Compound	Symmetry	Method	Result
Er5Au2Bi	I4/mcm, No. 140	r2SCAN	average partial charge on erbium by Bader partitioning 1.36 e; average partial charge on gold by Bader partitioning -2.35 e; average partial charge on bismuth by Bader partitioning -1.97 e
Ba6RhAu2	P21/c, No. 14	r2SCAN	average partial charge on barium by Bader partitioning 0.86 e; average partial charge on rhodium by Bader partitioning -1.86 e; average partial charge on gold by Bader partitioning -1.64 e
Sr2AgGa4Sn3	P-4m2, No. 115	r2SCAN	average partial charge on strontium by Bader partitioning 1.42 e; average partial charge on silver by Bader partitioning -0.56 e; average partial charge on gallium by Bader partitioning -0.23 e; average partial charge on tin by Bader partitioning -0.46 e
C18H8O2S2	P21/c	r2SCAN+rVV10	average partial charge on carbon by Bader partitioning 0.04 e; average partial charge on hydrogen by Bader partitioning 0.12 e; average partial charge on oxygen by Bader partitioning -1.19 e; average partial charge on sulfur by Bader partitioning 0.34 e
As2TeSe2	R-3m	r2SCAN+rVV10	average partial charge on arsenic by Bader partitioning 0.46 e; average partial charge on tellurium by Bader partitioning -0.21 e; average partial charge on selenium by Bader partitioning -0.35 e
MnRh6Pd	P4/mmm, No. 123	r2SCAN	average partial charge on manganese by Bader partitioning 0.92 e; average partial charge on rhodium by Bader partitioning -0.14 e; average partial charge on palladium by Bader partitioning -0.06 e
C9H9ClO	Fdd2, No. 43	r2SCAN+rVV10	average partial charge on carbon by Bader partitioning 0.10 e; average partial charge on hydrogen by Bader partitioning 0.06 e; average partial charge on oxygen by Bader partitioning -1.21 e; average partial charge on chlorine by Bader partitioning -0.25 e
La5GeBi2	Pbam, No. 55	r2SCAN+rVV10	average partial charge on lanthanum by Bader partitioning 1.10 e; average partial charge on germanium by Bader partitioning -2.00 e; average partial charge on bismuth by Bader partitioning -1.75 e
Hf2VPd	P4/mmm, No. 123	r2SCAN	average partial charge on hafnium by Bader partitioning 0.96 e; average partial charge on vanadium by Bader partitioning -0.33 e; average partial charge on palladium by Bader partitioning -1.59 e
LiDyGe	P-62m, No. 189	r2SCAN	average partial charge on lithium by Bader partitioning 0.84 e; average partial charge on dysprosium by Bader partitioning 1.48 e; average partial charge on germanium by Bader partitioning -2.32 e
Cs2ThBr6	P-3m1	r2SCAN+rVV10	average partial charge on cesium by Bader partitioning 0.87 e; average partial charge on thorium by Bader partitioning 2.44 e; average partial charge on bromine by Bader partitioning -0.70 e
CrCo4Al5	P4/mmm	r2SCAN	average partial charge on chromium by Bader partitioning -0.15 e; average partial charge on cobalt by Bader partitioning -2.12 e; average partial charge on aluminum by Bader partitioning 1.73 e
ErPdSn	Pnma	r2SCAN	average partial charge on erbium by Bader partitioning 1.63 e; average partial charge on palladium by Bader partitioning -1.22 e; average partial charge on tin by Bader partitioning -0.41 e
SrPd3Sn	Imma, No. 74	r2SCAN	average partial charge on strontium by Bader partitioning 1.46 e; average partial charge on palladium by Bader partitioning -0.60 e; average partial charge on tin by Bader partitioning 0.34 e
AgScS2	C2/m, No. 12	r2SCAN	average partial charge on silver by Bader partitioning 0.44 e; average partial charge on scandium by Bader partitioning 1.87 e; average partial charge on sulfur by Bader partitioning -1.15 e
W5Mo7	C2/m, No. 12	r2SCAN	average partial charge on tungsten by Bader partitioning -0.09 e; average partial charge on molybdenum by Bader partitioning 0.06 e
Ti4PdIn	P4/mmm, No. 123	r2SCAN	average partial charge on titanium by Bader partitioning 0.63 e; average partial charge on palladium by Bader partitioning -1.55 e; average partial charge on indium by Bader partitioning -0.96 e
Ba3MgNp2O9	C2, No. 5	r2SCAN+U	average partial charge on barium by Bader partitioning 1.59 e; average partial charge on magnesium by Bader partitioning 1.76 e; average partial charge on neptunium by Bader partitioning 2.61 e; average partial charge on oxygen by Bader partitioning -1.31 e
Y2Rh2Ir3B4	Fmmm, No. 69	r2SCAN	average partial charge on yttrium by Bader partitioning 1.80 e; average partial charge on rhodium by Bader partitioning -0.66 e; average partial charge on iridium by Bader partitioning -0.69 e; average partial charge on boron by Bader partitioning -0.05 e
Li2ScPaSe4	P2/m	r2SCAN	average partial charge on lithium by Bader partitioning 0.91 e; average partial charge on scandium by Bader partitioning 1.72 e; average partial charge on protactinium by Bader partitioning 1.90 e; average partial charge on selenium by Bader partitioning -1.36 e
Mg4PdPt	C2/m, No. 12	r2SCAN	average partial charge on magnesium by Bader partitioning 1.47 e; average partial charge on palladium by Bader partitioning -2.73 e; average partial charge on platinum by Bader partitioning -3.17 e
PtAg3	P4/mmm, No. 123	r2SCAN	average partial charge on platinum by Bader partitioning -0.31 e; average partial charge on silver by Bader partitioning 0.10 e
Rh2PdB2	Cc, No. 9	r2SCAN	average partial charge on rhodium by Bader partitioning -0.12 e; average partial charge on palladium by Bader partitioning -0.07 e; average partial charge on boron by Bader partitioning 0.16 e
RbNaAg2Se2	P-3m1	r2SCAN+rVV10	average partial charge on rubidium by Bader partitioning 0.78 e; average partial charge on sodium by Bader partitioning 0.84 e; average partial charge on silver by Bader partitioning 0.14 e; average partial charge on selenium by Bader partitioning -0.95 e
La2IBr2	C2/m, No. 12	r2SCAN+rVV10	average partial charge on lanthanum by Bader partitioning 1.23 e; average partial charge on iodine by Bader partitioning -0.72 e; average partial charge on bromine by Bader partitioning -0.87 e
TiMo2Ga2	P4/mbm, No. 127	r2SCAN	average partial charge on titanium by Bader partitioning 1.29 e; average partial charge on molybdenum by Bader partitioning -0.02 e; average partial charge on gallium by Bader partitioning -0.62 e
C28H32CdN2O4P2S4	P-1, No. 2	r2SCAN+rVV10	average partial charge on sulfur by Bader partitioning -0.92 e
LaRuGeF	P4/nmm, No. 129	r2SCAN	average partial charge on lanthanum by Bader partitioning 1.90 e; average partial charge on ruthenium by Bader partitioning -0.64 e; average partial charge on germanium by Bader partitioning -0.40 e; average partial charge on fluorine by Bader partitioning -0.86 e
Cs2TlRh3F12	R-3m, No. 166	r2SCAN	average partial charge on cesium by Bader partitioning 0.95 e; average partial charge on thallium by Bader partitioning 0.89 e; average partial charge on rhodium by Bader partitioning 1.69 e; average partial charge on fluorine by Bader partitioning -0.65 e
Ni5Pt	Cm, No. 8	r2SCAN	average partial charge on nickel by Bader partitioning 0.11 e; average partial charge on platinum by Bader partitioning -0.55 e
Nb3Au	Cmmm, No. 65	r2SCAN	average partial charge on niobium by Bader partitioning 0.27 e; average partial charge on gold by Bader partitioning -0.82 e
NbMo2B4	Immm	r2SCAN	average partial charge on niobium by Bader partitioning 1.47 e; average partial charge on molybdenum by Bader partitioning 0.74 e; average partial charge on boron by Bader partitioning -0.73 e